We ran PBE on Be₅Hf (P6/mmm, #191) and found that its conventional cell volume (6 atoms) is 60.96 Å³.

We ran SevenNet-l3i5 (machine-learned potential) on Zn₄Si₃GeAs₈ (C2, #5) and found that its volume of the unit cell is 729.5 Å³, its number of formula units Z is 2 and its volume per atom is 22.80 Å³.